DFT results

1. CsCl-type cesium iodide (space group Pm3̄m): HSE06+D3 (remark: of the electrons alone, at long wavelengths) RI 1.81, birefringence Δn 0.000 [observed: refractive index = 1.79 (single crystal, at 565 nm, Tl-activated)]